First-principles data

Crystal	Symmetry	Case	Theory	Lowest ω_opt(Γ) (< 0 if imaginary) [1/cm]
Zn4SeSPo2	I-4, #82	+3% strain along [110], no Poisson relaxation	r2SCAN	53.65